DFT results

When tetragonal AuRhSc2 (P4/mmm, no. 123) is calculated with r2SCAN, the Sc–Au nearest-neighbor distance is 2.86 Å and the Sc–Rh nearest-neighbor distance is 2.86 Å.

When K2TlPaTe4 (P2/m) is calculated with r2SCAN+rVV10, the Pa–Te nearest-neighbor distance is 2.93 Å, the Tl–Te nearest-neighbor distance is 3.33 Å and the K–Te nearest-neighbor distance is 3.39 Å.

When monoclinic ScNiBaSe3 (C2/m, no. 12) is calculated with r2SCAN, the Ni–Se nearest-neighbor distance is 2.38 Å, the Sc–Se nearest-neighbor distance is 2.68 Å and the Ba–Se nearest-neighbor distance is 3.24 Å.

We ran r2SCAN on hexagonal Al3Ga2Sr3 (P6_3/mmc, no. 194) and found that its Ga–Al nearest-neighbor distance is 2.69 Å and its Sr–Ga nearest-neighbor distance is 3.25 Å.

We ran r2SCAN+rVV10 on triclinic C20H34N4O8 (P-1, no. 2) and found that its H–O nearest-neighbor distance is 0.98 Å, its H–N nearest-neighbor distance is 1.02 Å, its C–H nearest-neighbor distance is 1.08 Å, its C–O nearest-neighbor distance is 1.24 Å and its dNN(C–C) is 1.39 Å.

We ran r2SCAN on tetragonal BiAuZr6 (I4/mmm, no. 139) and found that its dNN(Zr–Zr) is 3.06 Å, its Zr–Au nearest-neighbor distance is 3.07 Å and its Zr–Bi nearest-neighbor distance is 3.07 Å.

We ran r2SCAN+U+rVV10 on HgVCl2 (P-3m1) and found that its V–Cl nearest-neighbor distance is 2.48 Å and its dNN(Hg–Hg) is 3.54 Å.

When hexagonal GaAuHf4N2 (P-6m2, no. 187) is calculated with r2SCAN, the Hf–N nearest-neighbor distance is 2.24 Å, the Hf–Ga nearest-neighbor distance is 2.87 Å and the Hf–Au nearest-neighbor distance is 2.91 Å.

When BaMg10Ag2 (Fmmm) is calculated with r2SCAN, the dNN(Ag–Ag) is 2.88 Å, the Mg–Ag nearest-neighbor distance is 2.88 Å, the dNN(Mg–Mg) is 2.88 Å and the Ba–Mg nearest-neighbor distance is 3.66 Å.

We ran r2SCAN on monoclinic TlNa3Cs2O4 (P2_1/c, no. 14) and found that its Tl–O nearest-neighbor distance is 2.16 Å, its Na–O nearest-neighbor distance is 2.26 Å and its Cs–O nearest-neighbor distance is 2.97 Å.

When hexagonal HgSe (mercury selenide) (P6_3/m, no. 176) is calculated with r2SCAN+rVV10, the Hg–Se nearest-neighbor distance is 2.55 Å.

We ran r2SCAN on Mg2Zn (P-62m) and found that its Mg–Zn nearest-neighbor distance is 2.74 Å.